Task: estimate the r2SCAN result for Sc₆Ge₂Se₃S (space group #12).
Answer: shear modulus 57.3 GPa, Young's modulus 141 GPa, Poisson ratio 0.23, density 4.67 g/cm³, hydrostatic bulk modulus 85.5 GPa and universal anisotropy index 0.42

Task: estimate the r2SCAN+rVV10 result for C₈H₁₉AlCl₂N₂ (space group #4).
Answer: shear modulus 5.0 GPa, Young's modulus 12.6 GPa, Poisson ratio 0.27, density 1.34 g/cm³, hydrostatic bulk modulus 9.0 GPa and universal anisotropy index 1.2

Task: estimate the r2SCAN result for BaNi₃ (space group #194).
Answer: shear modulus 32.6 GPa, Young's modulus 86.2 GPa, Poisson ratio 0.32, density 6.78 g/cm³, hydrostatic bulk modulus 77.5 GPa and universal anisotropy index 7.1

Q: What does r2SCAN give for CsSc10Te12 (space group P2/m)?
A: The shear modulus is 18 GPa and the Young's modulus is 45 GPa.

Task: estimate the r2SCAN+U result for Mg₁₁Mn₂O₁₃ (space group #71).
Answer: shear modulus 120 GPa and Young's modulus 290 GPa

Task: estimate the r2SCAN result for barium cuprate (space group #63).
Answer: shear modulus 36.5 GPa, Young's modulus 96.3 GPa, Poisson ratio 0.32, density 5.87 g/cm³, hydrostatic bulk modulus 83.5 GPa and universal anisotropy index 0.97
Measurements on BaCuO2 (Im-3m) find a bulk modulus of 114 GPa.

Q: What does r2SCAN give for Mn24Fe5 (space group Fmm2)?
A: The shear modulus is 45 GPa and the Young's modulus is 111 GPa.

Q: What does PBEsol give for Nb3AlC2 (space group P63/mmc)?
A: The shear modulus is 147.6 GPa and the Young's modulus is 360 GPa.

Q: What does r2SCAN+rVV10 give for C₁₄H₁₂N₂O₂ (space group #7)?
A: The shear modulus is 4.1 GPa, the Young's modulus is 11.1 GPa, the Poisson ratio is 0.34, the density is 1.42 g/cm³, the hydrostatic bulk modulus is 10.8 GPa and the universal anisotropy index is 9.0.

Task: estimate the r2SCAN result for YSc2GaO (space group P4/mmm).
Answer: shear modulus 59.7 GPa, Young's modulus 150 GPa, Poisson ratio 0.26, density 4.93 g/cm³, hydrostatic bulk modulus 103 GPa and universal anisotropy index 0.21

Task: estimate the r2SCAN result for Sc₅HfC₄ (space group #12).
Answer: shear modulus 87.9 GPa, Young's modulus 212 GPa, Poisson ratio 0.20, density 4.82 g/cm³, hydrostatic bulk modulus 118 GPa and universal anisotropy index 0.16

Q: What does r2SCAN+U give for Y₂NiAlO₆ (space group #14)?
A: The shear modulus is 93.5 GPa, the Young's modulus is 241 GPa, the Poisson ratio is 0.29, the density is 5.70 g/cm³, the hydrostatic bulk modulus is 188 GPa and the universal anisotropy index is 0.35.

Task: estimate the r2SCAN result for Sr₂CuZn₂P₃ (space group #194).
Answer: shear modulus 49.1 GPa, Young's modulus 120 GPa, Poisson ratio 0.22, density 4.67 g/cm³, hydrostatic bulk modulus 70.7 GPa and universal anisotropy index 0.16

Q: What does r2SCAN give for W₂RuPt (space group #123)?
A: The shear modulus is 179 GPa, the Young's modulus is 455 GPa, the Poisson ratio is 0.27, the density is 18.5 g/cm³, the hydrostatic bulk modulus is 329 GPa and the universal anisotropy index is 0.95.

Q: What does r2SCAN give for antiperovskite Ti₃TlN?
A: The shear modulus is 72 GPa and the Young's modulus is 186 GPa.

Q: What does r2SCAN+rVV10 give for EuAgBi (space group P63/mmc)?
A: The shear modulus is 27.1 GPa, the Young's modulus is 67.8 GPa, the Poisson ratio is 0.25, the density is 9.35 g/cm³, the hydrostatic bulk modulus is 39.1 GPa and the universal anisotropy index is 0.79.